First-principles data

1. tetragonal BaYAs (I4/mmm, no. 139): AM05 unit-cell volume 329.3 Å³, number of atoms in the cell 12
2. hexagonal ThMnCo4 (P-6m2, no. 187): r²SCAN unit cell volume 88.44 Å³, number of formula units Z 1
3. orthorhombic Cu2MnGeSe4: GGA-PBEsol volume of the conventional unit cell (16 atoms) 347.0 Å³
4. TiBe4Zn (Cmmm): r²SCAN unit cell volume (12 atoms) 124.4 Å³
5. trigonal PtSb2 (P-3m1, no. 164): SevenNet-0 (machine-learned potential) (remark: doubtful: it relaxed to a cell whose proportions differ from the given one's by over 8%) unit-cell volume (Z = 1) 76.23 Å³
6. orthorhombic UIrGe (Pnma, no. 62): r²SCAN cell volume V 228.4 Å³, number of atoms in the cell 12, volume per atom 19.03 Å³
7. monoclinic Ni9Cu3Ge10Si2 (Pm, no. 6): r2SCAN+rVV10 unit cell volume 324.0 Å³, number of atoms in the cell 24
8. trigonal RbNaPb2Sb2 (P3m1, no. 156): r2SCAN+SOC cell volume V 219.7 Å³, number of formula units Z 1
9. tetragonal CaRhSi3 (I4mm, no. 107): r²SCAN unit cell volume 171.2 Å³, number of formula units Z 2, volume per atom 17.12 Å³
10. Ag2SeI4 (I4/m): GGA-PBEsol unit-cell volume 465.9 Å³, number of formula units Z 2, volume per atom 33.28 Å³
11. Y2BiO2 (I4/mmm): GGA-PBEsol volume of the unit cell 196.5 Å³, number of atoms in the cell 10, volume per atom 19.65 Å³
12. orthorhombic Y2Ni5Si3 (Ibam, no. 72): r²SCAN unit cell volume (40 atoms) 584.8 Å³